Computed values

Crystal	Space group	System	Functional	Result	observed
CuF2O2Sr2	I4/mmm	-	r²SCAN	bulk modulus B_0 100 GPa	-
As4Ba3	Fdd2	-	r²SCAN and r²SCAN+rVV10	static dielectric constant ε_0 16.2	-
Hf3Pd2Ti	P4mm	-	HSE	N(E) within ~0.2 eV of E_F 0.510 states/eV per atom	-
Cl6HgTl2Zn	C2/m	-	r²SCAN+rVV10	energy above the hull (EAH) 39 meV atom⁻¹; cohesive energy per atom 2.65 eV/atom; ρ 5.71 g/cc; DFT+SOC formation energy -1.112 eV/atom	-
Mg3O8V2	R-3m	-	an optimally tuned hybrid	theoretical electronic band gap 5.83 eV	Mg3O8V2 (Cmce): optical gap 3.85 eV (fundamental absorption boundary, optical absorption)
GeO4Si	I-4	-	r²SCAN	temperature coefficient of the valence band edge at 300 K (fixed lattice) 0.85 meV/K; zero-point shift ΔE_VBM without lattice expansion 577 meV; VBM renormalization at 300 K without thermal expansion 742 meV	-
AgGdSe2	I41md	-	r²SCAN+rVV10 shifted to the HSE06 gap	static index of refraction (electronic only) 2.82; ion-clamped dielectric constant 7.95; n(589 nm) 3.17; double refraction at long wavelengths 0.136; optical birefringence at 589 nm 0.224; direct absorption onset at α = 1 μm⁻¹ 1.86 eV	-
Au2MgRh	I4/mmm	-	r²SCAN	density of states at the Fermi energy including spin-orbit interaction 0.71 per eV per atom	-
Co2Si2Zr	I4/mmm	-1% [100] uniaxial strain	r²SCAN	N(E) within ~0.2 eV of E_F 0.434 states/eV per atom; strain energy 1.141 meV atom⁻¹; uniaxial stress (+ tensile, − compressive) -2.793 GPa	-
Ca5Mo2N7	P-1	-	r²SCAN	E_g (r2SCAN, no SOC) 1.48 eV	-
Ba2Ga4GeZn3	P-4m2	-	r²SCAN	first-neighbor distance r(Zn–Ga) 2.64 Å; first-neighbor distance r(Ga–Ge) 2.66 Å; first-neighbor distance r(Ba–Ga) 3.41 Å	-
GaInSe2	Pmm2	two-dimensional (2D) nanosheet, 1L	rVV10	cleavage energy E_cl 0.31 J/m²	-